DFT results

La2YGe2 in P4/mbm, #127; r²SCAN; principal EFG component V_zz at the La site -15.5 ×10²¹ V/m²; asymmetry parameter of the electric field gradient at La 0.87; absolute value of eQV_zz/h at the lanthanum nucleus 77.4 MHz; highest pure quadrupole resonance frequency of lanthanum 15.2 MHz; principal EFG component V_zz at the Y site 10.9 ×10²¹ V/m²; asymmetry parameter of the electric field gradient at Y 0.00
Y7Au2Se2 in Imm2, #44; r²SCAN; stiffness coefficient c11 106 GPa; stiffness coefficient c12 57.6 GPa; stiffness coefficient c13 45.4 GPa; stiffness coefficient c22 113 GPa; stiffness coefficient c23 40.5 GPa; stiffness coefficient c33 99.6 GPa
WMn2AlC in P4/mmm; r²SCAN; volumetric mass density 8.54 g/cm^3; E_coh 5.23 eV/atom; density of states at the Fermi level 0.342 per eV per atom
Au6In in R-3, #148; r²SCAN; (ρλ)_max (worst transport axis) 9.75 ×10⁻¹⁶ Ω m²
ordered Mg0.25Cd0.75O in Cmmm, #65; r2SCAN + SOC (remark: The undoped crystal's own electrons and holes change the coefficient by 10 μV/K or more up to 10¹⁸ per cm³ at 600 K and up to 10¹⁹ at 900 K, and the second set's often at heavier doping and lower temperature too. Those values, of which some even have their sign reversed, hang on the gap, and on giving electrons and holes the same relaxation time. r2SCAN usually makes a gap too narrow. HSE06 gives these bands a gap of 1.33 eV); Seebeck coefficient along a at zero doping and T = 300 K -627 μV/K; Seebeck coefficient along a at zero doping and T = 600 K -244 μV/K; Seebeck coefficient along a at zero doping and T = 900 K -138 μV/K; intrinsic Seebeck coefficient along the b axis at 300 K -296 μV/K; intrinsic Seebeck coefficient along the b axis at 600 K -148 μV/K; intrinsic Seebeck coefficient along the b axis at 900 K -92 μV/K
InGaTe3(001) in P21/c, #14, 11.0 Å film; r²SCAN; surface ionization energy 5.34 eV
CaMgSi2As4 in I-4; a fit to the RPA's screening (on r2SCAN's bands); screening wave vector 1.18 Å⁻¹
α-NaSbS2; r2SCAN+rVV10; E_form -0.81 eV/atom
alpha-K2CO3; HSE; calculated smallest direct gap 5.23 eV
Hf3RhCo2 in P4/mmm, #123, neutral cobalt vacancy defect (VCo), 24-atom cell; r2SCAN+rVV10; DOS near E_F (about ±0.4 eV) 0.588 states/eV per atom; near-E_F spin polarization 40.98 %; net magnetic moment of the simulation cell (spin only) 7.232 μ_B; largest on-site spin moment 1.519 μ_B
Tl5InO4 in C2/m; r2SCAN+rVV10; principal EFG component V_zz at the In site 5.47 ×10²¹ V/m²; asymmetry parameter of the electric field gradient at In 0.06; absolute value of eQV_zz/h at the indium nucleus 102 MHz; highest pure quadrupole resonance frequency of indium 17.0 MHz
ordered Mg0.5Zn0.5Se in P-4m2, #115, holes; PBEsol on HSE06 bands + SOC; total DOS mass m_d* at T = 300 K 1.3 m0; effective density of states N_eff at 300 K 3.6 ×10¹⁹ per cm³; modeled Seebeck coefficient at a carrier concentration of 1 × 10¹⁸ cm⁻³ and 300 K 500 μV/K; modelled peak thermoelectric power factor at 300 K 7.8 μW/(cm K²); electronic dielectric constant 5.10; static relative permittivity 7.8
Rb2Cr2TiSe6 in C2/m, #12; r2SCAN + SOC; anisotropy constant K 0.011 MJ/m³; magnetic anisotropy energy (MAE) 0.0098 meV per magnetic atom; magnetic polarization J (spin only) 0.25 T
InVO3 in Pm-3m; r²SCAN; bulk modulus B_0 204 GPa
LiCa2AuN2 in P42/mnm, #136; r²SCAN; energy above the convex hull 0.0 meV per atom; E_coh 3.88 eV/atom; volumetric mass density 5.35 g/cm^3; SOC-corrected formation energy -0.765 eV/atom
Sr3In3Al2 in C2/m, #12; r²SCAN; real part of the relative permittivity at 633 nm -3.7; imaginary permittivity ε″ at 633 nm 18